DFT results

AuCd-type IrMo by PBEsol => unit cell volume (Z = 2) 58.16 Å³, volume per atom 14.54 Å³
InBAsBi (R3m) by r2SCAN => unit cell volume (hexagonal axes) 296.7 Å³, number of formula units Z 3
cubic CrN by MACE-MPA-0 (machine-learned potential) => unit cell volume (Z = 4) 69.22 Å³
CrTaCN (R3m) by PBE => unit cell volume (hexagonal axes) 120.4 Å³, number of atoms in the cell 12, volume per atom 10.03 Å³
AgCu5 intermetallic (P-62m) by r2SCAN => unit cell volume (6 atoms) 74.90 Å³
InGeTe2 (P4/mmm) by r2SCAN => unit cell volume (4 atoms) 113.8 Å³, volume per atom 28.46 Å³
GeSi3 (C2/m) by GFN1-xTB (tight binding) => unit cell volume 360.4 Å³, number of formula units Z 4
ScPtCu intermetallic (Cmcm) by N12 => unit cell volume (12 atoms) 193.3 Å³
lanthanum silicide (LaSi2) (P4132) by MACE-MPA-0 (machine-learned potential) => unit cell volume (Z = 4) 267.3 Å³
Hg7MgS5Se3 (P3m1) by SevenNet-0 (machine-learned potential) => unit cell volume 447.8 Å³, number of atoms in the cell 16
Cu6AgAu6 (I4/mmm) by r2SCAN => unit cell volume 383.2 Å³, number of formula units Z 2
thallium tantalum sulfide (Tl3TaS4) (I-43m) by r2SCAN+rVV10 => unit cell volume 448.0 Å³, number of formula units Z 2
YLi2SiN3 (C2/m) by r2SCAN => unit cell volume (Z = 4) 339.1 Å³, volume per atom 12.11 Å³
Ti2GeO6 (P-31m) by HSE06 => unit cell volume (Z = 1) 87.05 Å³, volume per atom 9.672 Å³
platinum palladium silicide (Pt2PdSi) (Fmmm) by r2SCAN => unit cell volume 464.3 Å³, number of atoms in the cell 32, volume per atom 14.51 Å³
SiGe (P3m1) by LDA => unit cell volume 210.8 Å³, number of formula units Z 5
YPt2Tl intermetallic (Pmma) by r2SCAN => unit cell volume 172.4 Å³, number of formula units Z 2
Mo2Ir3Au3 intermetallic (Pmmn) by r2SCAN => unit cell volume 251.9 Å³, number of atoms in the cell 16
rutile-type WO2 by PBE => unit cell volume (Z = 2) 67.41 Å³, volume per atom 11.23 Å³
CuYTeSe (P3m1) by r2SCAN => unit cell volume 103.4 Å³, number of formula units Z 1
potassium copper iridium sulfide (KCuIr2S4) (R3m) by HSE06 => unit cell volume (hexagonal axes, Z = 3) 439.7 Å³
Al3GaAsSb3 (P3m1) by MACE-MPA-0 (machine-learned potential) => unit cell volume (8 atoms) 227.7 Å³
PbSn3Se4 (Cmmm) by PET-OMAD-S (machine-learned potential) => unit cell volume (Z = 2) 429.2 Å³
sodium zinc bromide (Na2ZnBr4) (I-42m) by r2SCAN+rVV10 => unit cell volume (Z = 2) 466.1 Å³, volume per atom 33.29 Å³
Ca2LaHf6N9 (P-31m) by r2SCAN => unit cell volume (18 atoms) 230.4 Å³
barium zirconium sulfide (BaZrS3) (Cmmm) by HSE06 => unit cell volume (20 atoms) 507.4 Å³
hafnium zirconium tungsten carbide (HfZrWC2) (R3m) by HSE06 => unit cell volume (hexagonal axes) 204.0 Å³, number of formula units Z 3
Ni2Cu3Al3 (P-1) by r2SCAN => unit cell volume (16 atoms) 192.3 Å³
AlAg intermetallic (P3m1) by MACE-MPA-0 (machine-learned potential) => unit cell volume 67.54 Å³, number of formula units Z 2
hafnium zirconium titanium oxide (HfZrTi2O8) (C222) by PBEsol => unit cell volume 302.8 Å³, number of formula units Z 2, volume per atom 12.62 Å³
Hf6SnSi (Pm-3) by MS-PBEl => unit cell volume 161.9 Å³, number of atoms in the cell 8
vanadium tungsten boride (V2WB6) (R-3m) by r2SCAN => unit cell volume (hexagonal axes) 219.0 Å³, number of atoms in the cell 27